First-principles data

Zn2InPTe2 in Imm2, #44, light: sun, lifetime: 1, gap: HSE06, bands: semilocal by a photovoltaic cell's simulation (drift-diffusion, with HSE06's gap and AMSET on r2SCAN's bands) → solar cell efficiency 19.0 %, open-circuit voltage under solar illumination 0.99 V, short-circuit photocurrent normalised to incident solar power 234 mA/W, FF under sunlight 82 %